lanthanum arsenide (LaAs2) (P21/c) / r²SCAN+rVV10 shifted to the HSE06 gap / calculated excess of the optical onset over the energy gap: 0.84 eV / lowest photon energy with direct absorption coefficient α_dir ≥ 10 μm⁻¹: 1.52 eV / 589 nm absorption coefficient due to k-conserving transitions: 25 per μm / ideal solar cell efficiency η (thickness L = 0.5 μm, direct absorption): 5.1 %
C28H18N4O2 (P-1) / r²SCAN+rVV10 shifted to the HSE06 gap / calculated excess of the optical onset over the energy gap: 0.12 eV / lowest photon energy with direct absorption coefficient α_dir ≥ 10 μm⁻¹: 2.11 eV / ideal solar cell efficiency η (thickness L = 0.5 μm, direct absorption): 16.4 %
Br2I4TiTl2 (C2/m) / r²SCAN+rVV10 shifted to the HSE06 gap / calculated excess of the optical onset over the energy gap: 0.25 eV / lowest photon energy with direct absorption coefficient α_dir ≥ 10 μm⁻¹: 2.25 eV / 589 nm absorption coefficient due to k-conserving transitions: 4.7 per μm / ideal solar cell efficiency η (thickness L = 0.5 μm, direct absorption): 21.8 %
cesium lutetium copper selenide (CsLu2Cu3Se5) (Cmcm) / r²SCAN shifted to the HSE06 gap / calculated excess of the optical onset over the energy gap: 0.29 eV / lowest photon energy with direct absorption coefficient α_dir ≥ 10 μm⁻¹: 2.89 eV / 589 nm absorption coefficient due to k-conserving transitions: 0.00 per μm / ideal solar cell efficiency η (thickness L = 0.5 μm, direct absorption): 12.2 %
C3Ca3Se (P-6m2) / r²SCAN shifted to the HSE06 gap / calculated excess of the optical onset over the energy gap: 0.84 eV / lowest photon energy with direct absorption coefficient α_dir ≥ 10 μm⁻¹: 2.81 eV / 589 nm absorption coefficient due to k-conserving transitions: 0.00 per μm / ideal solar cell efficiency η (thickness L = 0.5 μm, direct absorption): 4.9 %
BrInPbS2 (P21/m) / r²SCAN+rVV10 shifted to the HSE06 gap / calculated excess of the optical onset over the energy gap: 0.72 eV / lowest photon energy with direct absorption coefficient α_dir ≥ 10 μm⁻¹: 3.55 eV / 589 nm absorption coefficient due to k-conserving transitions: 0.00 per μm / ideal solar cell efficiency η (thickness L = 0.5 μm, direct absorption): 4.2 %
RhF5 (C2/c) / r²SCAN+rVV10 shifted to the HSE06 gap / calculated excess of the optical onset over the energy gap: 0.01 eV / lowest photon energy with direct absorption coefficient α_dir ≥ 10 μm⁻¹: 1.77 eV / 589 nm absorption coefficient due to k-conserving transitions: 0.18 per μm / ideal solar cell efficiency η (thickness L = 0.5 μm, direct absorption): 22.1 %
Sr2ZnBi2 intermetallic (Cmc21) / r²SCAN+rVV10 shifted to the HSE06 gap / calculated excess of the optical onset over the energy gap: 0.10 eV / lowest photon energy with direct absorption coefficient α_dir ≥ 10 μm⁻¹: 1.78 eV / 589 nm absorption coefficient due to k-conserving transitions: 16 per μm / ideal solar cell efficiency η (thickness L = 0.5 μm, direct absorption): 11.0 %
H4K5NS17Sn5Zn4 (I-4m2) / r²SCAN+rVV10 shifted to the HSE06 gap / calculated excess of the optical onset over the energy gap: 0.19 eV / lowest photon energy with direct absorption coefficient α_dir ≥ 10 μm⁻¹: 3.61 eV / 589 nm absorption coefficient due to k-conserving transitions: 0.00 per μm / ideal solar cell efficiency η (thickness L = 0.5 μm, direct absorption): 6.8 %
Ge2P4Sr3 (P21/c) / r²SCAN+rVV10 shifted to the HSE06 gap / calculated excess of the optical onset over the energy gap: 0.43 eV / lowest photon energy with direct absorption coefficient α_dir ≥ 10 μm⁻¹: 2.22 eV / 589 nm absorption coefficient due to k-conserving transitions: 5.5 per μm / ideal solar cell efficiency η (thickness L = 0.5 μm, direct absorption): 18.9 %
lithium calcium bismuth selenide (LiCa2BiSe4) (P2/m) / r²SCAN shifted to the HSE06 gap+SOC / calculated excess of the optical onset over the energy gap: 0.20 eV / lowest photon energy with direct absorption coefficient α_dir ≥ 10 μm⁻¹: 2.21 eV / 589 nm absorption coefficient due to k-conserving transitions: 6.3 per μm / ideal solar cell efficiency η (thickness L = 0.5 μm, direct absorption): 24.2 %
cesium uranium osmium oxide (CsUOsO6) (Imma) / r²SCAN shifted to the HSE06 gap / calculated excess of the optical onset over the energy gap: 0.27 eV / lowest photon energy with direct absorption coefficient α_dir ≥ 10 μm⁻¹: 2.07 eV / ideal solar cell efficiency η (thickness L = 0.5 μm, direct absorption): 22.7 %
samarium magnesium iridium oxide (Sm2MgIrO6) (P21/c) / r²SCAN shifted to the HSE06 gap (remark: 4f levels left out) / calculated excess of the optical onset over the energy gap: 0.00 eV / lowest photon energy with direct absorption coefficient α_dir ≥ 10 μm⁻¹: 1.54 eV / 589 nm absorption coefficient due to k-conserving transitions: 12 per μm / ideal solar cell efficiency η (thickness L = 0.5 μm, direct absorption): 25.9 %
AgAl5Te8 (P-42m) / r²SCAN+rVV10 shifted to the HSE06 gap / calculated excess of the optical onset over the energy gap: 0.39 eV / lowest photon energy with direct absorption coefficient α_dir ≥ 10 μm⁻¹: 3.15 eV / 589 nm absorption coefficient due to k-conserving transitions: 1.3 per μm / ideal solar cell efficiency η (thickness L = 0.5 μm, direct absorption): 18.5 %
C15H10ClN3O5 (P-1) / r²SCAN+rVV10 shifted to the HSE06 gap / calculated excess of the optical onset over the energy gap: 0.03 eV / lowest photon energy with direct absorption coefficient α_dir ≥ 10 μm⁻¹: 3.17 eV / 589 nm absorption coefficient due to k-conserving transitions: 0.75 per μm / ideal solar cell efficiency η (thickness L = 0.5 μm, direct absorption): 13.1 %
Ba2Bi2Ge (P21/c) / r²SCAN+rVV10 shifted to the HSE06 gap / calculated excess of the optical onset over the energy gap: 0.45 eV / lowest photon energy with direct absorption coefficient α_dir ≥ 10 μm⁻¹: 1.32 eV / 589 nm absorption coefficient due to k-conserving transitions: 40 per μm / ideal solar cell efficiency η (thickness L = 0.5 μm, direct absorption): 8.7 %
francium thallium sulfide (FrTlS) (Pnma) / r²SCAN+rVV10 shifted to the HSE06 gap / calculated excess of the optical onset over the energy gap: 0.67 eV / lowest photon energy with direct absorption coefficient α_dir ≥ 10 μm⁻¹: 3.17 eV / 589 nm absorption coefficient due to k-conserving transitions: 0.00 per μm / ideal solar cell efficiency η (thickness L = 0.5 μm, direct absorption): 7.5 %
C15H15NO4 (P-1) / r²SCAN+rVV10 shifted to the HSE06 gap / calculated excess of the optical onset over the energy gap: 0.67 eV / lowest photon energy with direct absorption coefficient α_dir ≥ 10 μm⁻¹: 4.40 eV / 589 nm absorption coefficient due to k-conserving transitions: 0.00 per μm / ideal solar cell efficiency η (thickness L = 0.5 μm, direct absorption): 3.5 %
Br9CdCs3Ge2 (P-3m1) / r²SCAN+rVV10 shifted to the HSE06 gap / calculated excess of the optical onset over the energy gap: 0.22 eV / lowest photon energy with direct absorption coefficient α_dir ≥ 10 μm⁻¹: 2.46 eV / 589 nm absorption coefficient due to k-conserving transitions: 0.00 per μm / ideal solar cell efficiency η (thickness L = 0.5 μm, direct absorption): 17.4 %
Ge8Na15PSn (Cmcm) / r²SCAN shifted to the HSE06 gap / calculated excess of the optical onset over the energy gap: 0.43 eV / lowest photon energy with direct absorption coefficient α_dir ≥ 10 μm⁻¹: 1.19 eV / 589 nm absorption coefficient due to k-conserving transitions: 37 per μm / ideal solar cell efficiency η (thickness L = 0.5 μm, direct absorption): 1.8 %
strontium erbium uranium arsenide (Sr3Er2UAs6) (C2/m) / r²SCAN+rVV10 shifted to the HSE06 gap (remark: 4f levels left out) / calculated excess of the optical onset over the energy gap: 0.06 eV / lowest photon energy with direct absorption coefficient α_dir ≥ 10 μm⁻¹: 1.76 eV / 589 nm absorption coefficient due to k-conserving transitions: 28 per μm / ideal solar cell efficiency η (thickness L = 0.5 μm, direct absorption): 31.2 %
AgMnF4·4H2O (P21/m) / r²SCAN+U+rVV10 shifted to the HSE06 gap / calculated excess of the optical onset over the energy gap: 1.10 eV / lowest photon energy with direct absorption coefficient α_dir ≥ 10 μm⁻¹: 5.72 eV / 589 nm absorption coefficient due to k-conserving transitions: 0.25 per μm / ideal solar cell efficiency η (thickness L = 0.5 μm, direct absorption): 8.1 %
Ag8SnTe6 (Pmn21) / r²SCAN+rVV10 shifted to the HSE06 gap / calculated excess of the optical onset over the energy gap: 0.49 eV / lowest photon energy with direct absorption coefficient α_dir ≥ 10 μm⁻¹: 2.06 eV / 589 nm absorption coefficient due to k-conserving transitions: 12 per μm / ideal solar cell efficiency η (thickness L = 0.5 μm, direct absorption): 18.5 %
KRhSSe (R3m) / r²SCAN shifted to the HSE06 gap / calculated excess of the optical onset over the energy gap: 0.20 eV / lowest photon energy with direct absorption coefficient α_dir ≥ 10 μm⁻¹: 2.52 eV / 589 nm absorption coefficient due to k-conserving transitions: 0.00 per μm / ideal solar cell efficiency η (thickness L = 0.5 μm, direct absorption): 15.9 %